DFT results

Q: What does PBE give for CoFe (space group P21/m)?
A: The M_tot is 4.33 μB per formula unit.

Q: What does r2SCAN+rVV10 give for AcBi2 (space group Cmce)?
A: The total spin moment is 0.00 μB/formula unit.

Task: estimate the r²SCAN result for Fe3Co2Si5 (space group P212121).
Answer: total magnetic moment 3.25 μB/formula unit

Task: estimate the PBE+U result for Lu2NiVO6 (space group P21/c) (remark: another spin order may be lower).
Answer: M_tot 3.0 μB per formula unit

Q: What does r2SCAN+rVV10 give for palladium monocarbide (space group P-3) (remark: the magnetic order is undecided)?
A: The total magnetic moment per formula unit is 0.43 μB.

Task: estimate the r2SCAN+U result for LiCrGeO4 (space group Cmcm).
Answer: total magnetization per formula unit 0.00 Bohr magnetons

Q: What does r2SCAN+U give for K2Ni3F12 (space group R-3m) (remark: the magnetic order is undecided)?
A: The magnetic moment is 2.00 μB per formula unit.

Task: estimate the r²SCAN result for Li3PdCu3 (space group P63/m).
Answer: total spin moment per formula unit 0.00 μB

Task: estimate the r2SCAN+rVV10 result for MgAl2Si2O8 (space group P-1).
Answer: total magnetic moment per formula unit 0.00 μB

Task: estimate the r2SCAN+U result for Na2V3O8 (space group P4bm) (remark: the magnetic order is undecided).
Answer: total magnetic moment 1.00 μB/formula unit

Task: estimate the optB88-vdW result for CdCl2-type cobalt dichloride (remark: other calculations of this phase find no net moment).
Answer: net moment per formula unit 3.0 μB

Task: estimate the r²SCAN result for Na3AgBi2O6 (space group C2).
Answer: total spin moment 0.00 μB per formula unit